DFT results

LaCu2Si2 (space group I4/mmm)
functional: r2SCAN meta-GGA
3p-projected electron count per Si site in the occupied bands: 3.2
centroid of the occupied Si 3p PDOS (E_F = 0): -3.22 eV

CuZnAs (1 1 0) (space group F4̄3m), 6.1 Å slab
functional: DFT (PBEsol)
D(E) averaged from about 0.2 eV below to about 0.2 eV above E_F: 0.323 states/eV per atom

interface between ZrN and CdTe (001)
functional: r2SCAN with HSE06 band edges
remark: this method failed a lab check: a barrier's change between two contacts on one III–V crystal; this method failed a lab check: a barrier's change between two nitrides or other such compounds on Si or Ge
n-SBH: 0.86 eV
p-SBH: 0.38 eV

Ca₃Mn₂O₇ (space group Cmc2₁)
functional: r2SCAN+U
Ca root mean square displacement (1D RMSD) at 298 K: 0.080 Å
Mn root mean square displacement (1D RMSD) at 298 K: 0.053 Å
O root mean square displacement (1D RMSD) at 298 K: 0.081 Å

Nb₂VN₃ (space group Cm), uniaxial strain ε = +2.4% along [100]
functional: DFT (PBEsol)
D(E) averaged from about 0.4 eV below to about 0.4 eV above E_F: 0.294 states/eV per atom
strain energy E_s: 9.148 meV per atom
applied uniaxial stress (σ > 0 for tension): 12.48 GPa

Pm3̄m SrTiO₃ (100)/P4/nmm NdOCl (001) heterostructure
functional: r2SCAN+rVV10 with HSE06 band edges
remark: 4f levels left out
E_v(film) - E_v(substrate): 1.80 eV
E_c(film) - E_c(substrate): -0.81 eV

rubidium hydroxide (RbOH) (space group Cmc2₁)
functional: r2SCAN meta-GGA
electronic dielectric constant: 2.47
phonon contribution to the static permittivity: 6.08
real part of the refractive index: 1.57
birefringence magnitude: 0.006
R (below E_g): 0.050
electronic polarizability: 3.71 Å³ per formula unit

HfZrSnS₃Se₃ (space group Cm)
functional: PET-OMAD-S+D3(BJ) (machine-learned potential)
remark: without LO-TO splitting
ω_max(Γ): 317 cm-1

Ga₂Al₃Bi₅ (space group I4̄m2)
functional: DFT (PBEsol)
lowest ω_opt(Γ) (< 0 if imaginary): 31.20 cm-1

Fr2PdH4 (space group P42/mnm)
functional: r2SCAN+rVV10
DOS effective mass m_d* of the conduction band: 2.1 mₑ
effective density of states at the conduction band edge at 300 K: 7.4e+19 cm^-3
energy distance from the lowest conduction band to the next: 0.16 eV
valence-band hole effective mass: 8.4 mₑ
effective hole mass for density of states calculations: 11 mₑ
N_V (300 K): 9.3e+20 cm^-3

columbite calcium metaniobate, electrons as charge carriers
functional: r2SCAN with spin–orbit coupling
remark: The electrons are so heavy that they may hop rather than move in bands, which the calculation assumes
S (900 K, doping 1e+18 cm⁻³): -862 μV K⁻¹
S (900 K, doping 1e+19 cm⁻³): -664 μV K⁻¹
S (900 K, doping 1e+20 cm⁻³): -465 μV K⁻¹
S (900 K, doping 1e+21 cm⁻³): -265 μV K⁻¹

Co₂AgCu (space group R3m)
functional: DFT (PBEsol)
remark: without LO-TO splitting
ω_max(Γ): 305 cm-1

amorphous Zr₀.₈₁Y₀.₁₉OxNy (N/(N+O) = 0.36)
functional: r2SCAN+rVV10
remark: a learned potential made the glass
density: 5.434 g/cm^3
modulus of elasticity in tension: 140.682 GPa
⟨CN_cation⟩: 5.974
average bond length d_avg: 2.189 Å
energy of formation: -2.930 eV/atom

InTiF₅ (space group Immm)
functional: r2SCAN+U shifted to the HSE06 gap
long-wavelength index of refraction: 1.71
electronic dielectric constant: 2.91
n(589 nm): 1.78
birefringence in the long-wavelength limit: 0.075
birefringence at 589 nm: 0.109
direct absorption onset at α = 1 μm⁻¹: 3.03 eV

Ca3Fe2O5Cl2 (space group I4/mmm)
functional: r2SCAN+U+rVV10
shear modulus: 45.0 GPa
modulus of elasticity in tension: 115 GPa
negative ratio of transverse to axial strain: 0.28
density: 3.73 g/cm^3
bulk modulus (K): 75.0 GPa
universal anisotropy factor A_U: 1.3

Ti₂Co₂Pt (space group Cmcm)
functional: r2SCAN with spin–orbit coupling
m_L(Ti) with spins along the a direction: -0.001 Bohr magnetons
m_L(Co) with spins along the a direction: 0.052 Bohr magnetons

Li4Y3InS8 (space group R-3m)
functional: HSE06 hybrid DFT
calculated E_gap with SO coupling: 2.13 eV

C₂₀H₂₄ (space group R3̄)
functional: HSE06 hybrid DFT
calculated band gap: 5.38 eV

zirconium orthogermanate (ZrGeO₄) (space group Cmmm)
functional: DFT (PBEsol)
conduction-band effective mass: 0.37 mₑ

CuGaAl2 (space group Cmcm)
functional: DFT (PBEsol)
lowest ω_opt(Γ) (< 0 if imaginary): 71.66 cm-1
e-ph coupling constant: 0.663
300 K electron mean free path: 8.424 nm

Hg₃NpSe₂Cl₆ (space group C2/m)
functional: r2SCAN+U
Se-site V_zz: -23.5 ×10²¹ V/m²
EFG asymmetry parameter η at the Se site: 0.51

Ca5Pd4Zn (space group P4/mmm)
functional: r2SCAN meta-GGA
g(E_F): 0.26 per eV per atom

H₃OBr (space group R3m)
functional: HSEsol
calculated band gap: 5.60 eV

ScHf₃Rh₄ (space group Pmmm)
functional: r2SCAN meta-GGA
real part ε_1 of the complex permittivity for 633 nm light: -4.4
absorptive part ε_2 of the complex permittivity for 633 nm light: 10

ZrNi₂Al₅ (space group I4/mmm)
functional: r2SCAN meta-GGA
phonon free energy at 50 K: 45 meV per atom
phonon free energy at 100 K: 44 meV per atom
phonon free energy at 200 K: 33 meV per atom
phonon free energy at 298 K: 13 meV per atom
phonon free energy at 600 K: -91 meV per atom
phonon free energy at 1000 K: -286 meV per atom

MgCd3SeSTe2 (space group Cm)
functional: r2SCAN meta-GGA
ΔE_f: -0.82 eV/atom

La₃Ni₂Zn₂ (space group C2/m)
functional: r2SCAN meta-GGA
Drude plasma energy ħΩ_p: 3.05 eV
rms Fermi velocity ⟨v_F²⟩^(1/2): 2.96 ×10⁵ m/s
resistivity–mean free path product (ρλ): 16.8 ×10⁻¹⁶ Ω m²
lowest Drude plasma frequency: 2.74 eV
plasma frequency along the direction where it is highest: 3.21 eV
resistivity–mean free path product along the best axis: 14.8 ×10⁻¹⁶ Ω m²

B4BiAsSb2 (space group Amm2), +1.6% biaxial strain in the (001) plane
functional: DFT-LDA
median energy of optical excitations: 4.371 eV

TiV₂Se₆ (space group C2/m)
functional: r2SCAN+rVV10
V quadrupolar coupling constant C_Q (absolute value): 4.57 MHz
highest NQR transition frequency for V: 0.972 MHz

AgPb₁₅Zr₁₆O₄₈ (space group R3)
functional: r2SCANh
calculated band gap: 0.00 eV

Co₃SnN (space group Fd3̄m)
functional: r2SCAN meta-GGA
total DOS at the Fermi energy calculated with SOC: 0.38 per eV per atom

Pt₅ZnP (space group P4/mmm), pressurized to 5 GPa
functional: r2SCAN meta-GGA
cell volume per atom: 14.7 Å^3/atom